Simulation summary

Be2FeAlO4 (space group P-3m1) was studied in r2SCAN+U, where its conventional cell volume (8 atoms) equals 67.68 Å³.
simple cubic bismuth (space group Pm-3m, cubic) was studied in PET-OMAD-S (machine-learned potential), where its unit-cell volume equals 33.34 Å³ and its number of atoms in the cell equals 1.
Within DFT (PBEsol), ZrPb2O4 (space group I4/mmm, tetragonal) is found to have a unit-cell volume (Z = 2) of 216.8 Å³.
PbPdNd2 (space group Pnma, orthorhombic) was studied in r2SCAN meta-GGA, where its unit-cell volume (32 atoms) equals 903.0 Å³ and its volume per atom equals 28.22 Å³.
wurtzite gallium nitride was studied in revPBE+D3, where its volume of the conventional unit cell (4 atoms) equals 47.81 Å³.
Within r2SCAN meta-GGA, NiAs-type PtBi (space group P63/mmc) is found to have a unit-cell volume of 92.04 Å³, a number of formula units Z of 2 and a volume per atom of 23.01 Å³.
CsCl-type PdMg was studied in RPBE, where its unit cell volume (Z = 1) equals 33.49 Å³ and its volume per atom equals 16.74 Å³.
Within r2SCAN meta-GGA, ordered Hf0.5Ti0.5Si (space group Amm2, orthorhombic) is found to have a cell volume of 127.2 Å³ and a number of atoms in the cell of 8.
BiCaO2I (space group I4mm, tetragonal) was studied in DFT (PBEsol), where its volume of the unit cell equals 208.5 Å³ and its number of formula units Z equals 2.
Within DFT (PBEsol), Ag2Sn (space group C2/c) is found to have a cell volume V (Z = 4) of 228.9 Å³.
Ta2HgO6 (space group Pbcn, orthorhombic) was studied in r2SCAN meta-GGA, where its unit-cell volume (Z = 4) equals 467.6 Å³.
Ca3ZnO4 (space group I4/mmm) was studied in r2SCAN meta-GGA, where its unit-cell volume equals 204.3 Å³ and its number of atoms in the cell equals 16.
NaAgI2O6 (space group P2_1/c, monoclinic) was studied in r2SCAN meta-GGA, where its unit cell volume equals 302.6 Å³, its number of formula units Z equals 2 and its volume per atom equals 15.13 Å³.
GaBaN (space group C2/m, monoclinic) was studied in r2SCAN meta-GGA, where its unit cell volume (Z = 4) equals 283.0 Å³ and its volume per atom equals 23.58 Å³.
Within r2SCAN+rVV10, AgCu3 (space group I4/mmm, tetragonal) is found to have a unit cell volume (Z = 2) of 102.0 Å³.
ottemannite tin sesquisulfide was studied in r2SCAN0, where its cell volume V (Z = 4) equals 497.6 Å³.
Within r2SCAN meta-GGA, Ga2Sr2Si3O9 (space group R3, rhombohedral) is found to have a unit cell volume (hexagonal axes, Z = 6) of 1500 Å³ and a volume per atom of 15.62 Å³.
Within r2SCAN meta-GGA, SrSm2O4 (strontium samarium oxide) (space group Fd-3m, cubic) is found to have a unit cell volume of 1002 Å³, a number of formula units Z of 8 and a volume per atom of 17.89 Å³.
PaAlPb2O6 (space group R3, rhombohedral) was studied in r2SCAN meta-GGA, where its unit cell volume (hexagonal axes, 30 atoms) equals 409.2 Å³.
Within r2SCAN meta-GGA, TlBaH (space group Cmcm, orthorhombic) is found to have a unit cell volume (12 atoms) of 342.0 Å³.
Within SCAN, zinc-blende CdTe (space group F-43m) is found to have a conventional cell volume of 276.3 Å³ and a number of atoms in the cell of 8.
Within DFT (PBEsol), Hf2AgCuK2S6 (space group Amm2, orthorhombic) is found to have a volume of the unit cell (24 atoms) of 513.0 Å³.
Within r2SCAN+SOC, VTaW2C2 (space group Cm, monoclinic) is found to have a cell volume (12 atoms) of 149.2 Å³.
Within DFT-LDA, ordered AlP0.25As0.75 (space group P-4m2, tetragonal) is found to have a unit cell volume (8 atoms) of 173.2 Å³.